DFT results

compound & symmetry & functional & remark & result \\
\hline
NbSn2 & #70 & DFT-PBEsol & - & unit cell volume (Z = 16) 1052 Å³ \\
BaFe31 & #225 & DFT-r2SCAN & - & unit cell volume 1568 Å³; number of atoms in the cell 128; volume per atom 12.25 Å³ \\
Ga8P5As3 & #6 & PBE+D3(BJ) & - & unit-cell volume 345.2 Å³; number of formula units Z 1; volume per atom 21.58 Å³ \\
Lu2OsI2 & R-3m & vdW-DF3-opt2 & - & cell volume V (hexagonal axes, Z = 3) 437.2 Å³ \\
cubic aluminium nitride & #216 & DFT-PBEsol & - & conventional cell volume 83.82 Å³; number of atoms in the cell 8 \\
Zn3SeTe2 & #156 & Stillinger-Weber (force field) & - & unit cell volume 158.9 Å³; number of atoms in the cell 6; volume per atom 26.48 Å³ \\
In3Ga3As2Se6 & #3 & r2SCAN+rVV10 & - & unit-cell volume (14 atoms) 374.9 Å³ \\
tetragonal BaNi2As2 & - & DFT-PBEsol & - & conventional cell volume 193.1 Å³; number of formula units Z 2 \\
MnPt3 & #123 & AM05 & not the ground state & volume of the conventional unit cell (4 atoms) 57.61 Å³ \\
ThCr2Si2-type BaPd2As2 & - & SCAN & - & unit cell volume (10 atoms) 220.7 Å³ \\
ZnC2 & P-3m1 & DFT (LDA) & - & volume of the unit cell 125.6 Å³; number of atoms in the cell 12 \\
NdNiC & P42/mmc & DFT-r2SCAN & - & volume of the unit cell (Z = 2) 98.76 Å³ \\
Ca3MgO & #221 & DFT (LDA) & - & cell volume V 113.2 Å³; number of atoms in the cell 5; volume per atom 22.64 Å³ \\
γ-TiCu & - & DFT-r2SCAN & - & conventional cell volume 56.41 Å³; number of atoms in the cell 4; volume per atom 14.10 Å³ \\
Ta3NiSe & #129 & r2SCAN+rVV10 & - & cell volume 170.6 Å³; number of atoms in the cell 10 \\
PbFe2OS2 & #59 & DFT-PBEsol & - & cell volume V 208.8 Å³; number of formula units Z 2 \\